Computed values

r2SCAN run on zinc oxide ZnO, complex formed by a gallium dopant on a zinc site and a copper dopant on a zinc site finished: (+1/0) donor level above the valence band = 1.20 eV
DD-RSH-CAM run on bismuth scandium telluride BiScTe3 (R3m), magnesium dopant on a scandium site finished: (0/−1) acceptor level above the valence band = 0.00 eV, (0/−1) acceptor level below the conduction band = 1.24 eV
r2SCAN+rVV10 with HSE06 band edges run on MgBe2Te3 (Cc), Te vacancy, site 4a at 0.36 0.23 0.63 (remark: further charges may be stable) finished: (−1/−2) double acceptor level above the valence band = 2.44 eV, (−1/−2) double acceptor level below the conduction band = 0.32 eV
r2SCAN with HSE06 band edges run on BaCa(CO3)2 (P321), La on Ca's site finished: (+1/−1) transition level above the valence band = 4.16 eV, (+1/−1) transition level below the conduction band = 1.94 eV
DD-RSH-CAM run on sodium cadmium chloride Na6CdCl8 (Fm-3m), chlorine vacancy defect, site multiplicity 24, Wyckoff letter e, coordinates 0.24 0 0 finished: (+1/0) donor level above the valence band = 5.85 eV, (+1/0) donor level below the conduction band = 2.25 eV, (0/−1) acceptor level above the valence band = 5.87 eV, (0/−1) acceptor level below the conduction band = 2.23 eV
DD-RSH-CAM run on niobium palladium selenide Nb2Pd3Se8 (Pbam), selenium vacancy defect, Wyck. 4h, x/a = 0.07, y/b = 0.38, z/c = 0.5 finished: (+1/0) donor level above the valence band = 0.35 eV, (+1/0) donor level below the conduction band = 0.65 eV
HSE06 run on α-Mg2O7V2 (P21/c), antisite vanadium on the magnesium sublattice, site multiplicity 4, Wyckoff letter e, coordinates 0.15 0.12 0.46 finished: (+3/+2) triple donor level above the valence band = 0.32 eV, (+3/+2) triple donor level below the conduction band = 4.46 eV, (+2/+1) double donor level above the valence band = 1.68 eV, (+2/+1) double donor level below the conduction band = 3.10 eV, (+1/0) donor level above the valence band = 3.56 eV, (+1/0) donor level below the conduction band = 1.22 eV
HSE06 run on LiNbO3-type MgTiO3 (R3c), interstitial H finished: (+1/0) donor level above the valence band = 4.21 eV, (+1/0) donor level below the conduction band = 0.90 eV, (0/−1) acceptor level above the valence band = 4.85 eV, (0/−1) acceptor level below the conduction band = 0.26 eV